Simulation summary

| Crystal | Space group | Method | Result |
|---|---|---|---|
| Ba2LaTi2O7 | I4/mmm | r2SCAN meta-GGA | calculated energy gap 0.00 eV |
| MnPuF6 | Fm-3m | r²SCAN+U | mean atomic volume 19.0 Å^3/atom |